{"formula": "monoclinic Cd1 I1 O4 Re1", "sg": "C2/m", "xc": "DFT-r2SCAN", "E_hull [meV/atom]": 14, "atomization energy per atom [eV atom⁻¹]": 4.52, "ρ_calc [g cm⁻³]": 4.99, "energy of formation including the spin-orbit interaction [eV atom⁻¹]": -1.473}